crystal; symmetry; functional; remark; net moment [μB/formula unit]
TlHf2S4; Pnma, no. 62; r2SCAN; -; 0.00
SbSiTe4; P3, no. 143; r2SCAN+rVV10; -; 0.00
CsCu3S3; Cmcm, no. 63; r2SCAN; -; 0.00
C15 CaNi2; Fd-3m, no. 227; r2SCAN; -; 0.4
Pt3In5; R-3m, no. 166; r2SCAN; -; 0.00
NiPtCuAl; Pmmm, no. 47; r2SCAN; -; 0.00
Ca2FeMoO6; Fm-3m, no. 225; WC; another spin order may be lower; 1.15
ReIrAl3; P3m1, no. 156; r2SCAN; -; 0.00
NaGa2Ge2; I4/mmm, no. 139; PBE; -; 0.00
KNa2BN2; I4/mmm, no. 139; r2SCAN; -; 0.00
V3Mo2Mn; Cmmm, no. 65; r2SCAN; -; 0.00
BaY4Pt5; Pnma, no. 62; r2SCAN; -; 0.00
HfNbC2; R-3m; PBEsol; -; 0.00
Na2CoRuO4; C2/m, no. 12; HSE06; another spin order may be lower; 5.00
TiMn6Sn6; P6/mmm, no. 191; r2SCAN; the magnetic order is undecided; 0.00
Co2Ni3Pd3; P2/m, no. 10; PBEsol; another spin order may be lower; 6.54
LiSr3IrO6; R-3c, no. 167; TPSS; another spin order may be lower; 2.02
SmPtGa; Pnma, no. 62; r2SCAN; 4f moments left out; 0.00
YVS3; Pnma; r2SCAN; -; 2.0
Cu3ZrF13; Cm; r2SCAN; -; 6.00
RbFeIO6; C2, no. 5; r2SCAN+U; the magnetic order is undecided; 4.00
wurtzite GaP; P63mc; r2SCAN; -; 0.00
Sc3TaCo4; P4/mmm, no. 123; r2SCAN; -; 2.27
LaSb; P4/mmm; PBE; -; 0.00